Ba2PtZn3Ga4 (No. 115) was studied in r²SCAN, where its minimum platinum–gallium bond distance d_min equals 2.56 angstrom, its minimum zinc–gallium bond distance d_min equals 2.56 angstrom and its minimum barium–zinc bond distance d_min equals 3.46 angstrom.
CsRbBa2Zr2Nb2O12 (P-4m2) was studied in r²SCAN, where its atomic volume equals 14.2 Å3/atom.